First-principles data

| Crystal | Space group | Method | Remark | Result |
|---|---|---|---|---|
| MnLi2TeSe | P42mc | r2SCAN meta-GGA | - | unit-cell volume 234.4 Å³; number of atoms in the cell 10 |
| Mn3Ti2Si | P63/mmc | r2SCAN meta-GGA | - | cell volume (12 atoms) 162.0 Å³ |
| ZnAg2Pd2 | I4/mmm | optB86b-vdW | - | volume of the conventional unit cell 154.2 Å³; number of formula units Z 2 |
| ScNaK2Sb2 | Ibam | r2SCAN meta-GGA | - | cell volume 836.9 Å³; number of formula units Z 4 |
| AlScLu2O6 | C2/m | r2SCAN meta-GGA | - | volume of the unit cell (20 atoms) 221.2 Å³ |
| Fe10Si | C2/m | MACE-MPA-0 (machine-learned potential) | - | volume of the unit cell (22 atoms) 257.0 Å³ |
| BaSr2Li4 | Immm | HSE06 hybrid DFT | doubtful: it relaxed to a cell whose proportions differ from the given one's by over 8% | unit cell volume 555.3 Å³; number of atoms in the cell 14 |
| Cr7Mo | I4/mmm | HSE03 | - | unit cell volume (Z = 2) 187.6 Å³; volume per atom 11.72 Å³ |
| In2Mg3Li3 | R3m | r2SCAN meta-GGA | - | cell volume (hexagonal axes) 480.5 Å³; number of atoms in the cell 24 |
| WTa3 | Cmcm | r²SCAN+rVV10 | - | volume of the conventional unit cell (Z = 4) 275.7 Å³ |
| GaSF | P3m1 | vdW-DF-C09 | - | volume of the conventional unit cell 57.57 Å³; number of atoms in the cell 3 |
| HgAg2GeTe3S | P1 | GGA-PBEsol | - | unit-cell volume 230.0 Å³; number of formula units Z 1 |
| In2PAs | P3m1 | r²SCAN+D3(BJ) | - | cell volume V 106.4 Å³; number of formula units Z 1 |
| PbSb2O6-type calcium metaantimonate | P-31m | r2SCAN meta-GGA | - | unit cell volume 120.7 Å³; number of formula units Z 1; volume per atom 13.41 Å³ |
| AlBeAgO3 | R3m | r2SCAN meta-GGA | - | cell volume (hexagonal axes) 172.1 Å³; number of formula units Z 3; volume per atom 9.560 Å³ |
| Hf3TiC4 | R-3m | r2SCAN meta-GGA | - | cell volume V (hexagonal axes) 286.1 Å³; number of formula units Z 3 |
| Cs2CrF4 | I4/mmm | MACE-MPA-0 (machine-learned potential) | not the ground state | unit cell volume 291.8 Å³; number of formula units Z 2 |
| Pt3CuRhTa | R3m | r2SCAN meta-GGA | - | cell volume V (hexagonal axes, 18 atoms) 273.9 Å³; volume per atom 15.22 Å³ |
| Fe4La2Ba6O15 | Cc | r2SCAN meta-GGA | - | cell volume V 1742 Å³; number of formula units Z 4 |
| Na2Au2Se3S | Amm2 | GGA-PBEsol | - | cell volume V 369.5 Å³; number of formula units Z 2 |
| Cu2STe | I-42d | r²SCAN+rVV10 | - | conventional cell volume (16 atoms) 327.3 Å³; volume per atom 20.45 Å³ |
| trilithium phosphide (Li3P) | P6/mmm | r2SCAN meta-GGA | - | unit-cell volume (4 atoms) 79.00 Å³ |
| MoTaS4 | Pm | r²SCAN+rVV10 | - | unit cell volume (Z = 1) 112.0 Å³ |
| CdCaO2 | R-3m | r2SCAN meta-GGA | - | conventional cell volume (hexagonal axes) 161.6 Å³; number of formula units Z 3 |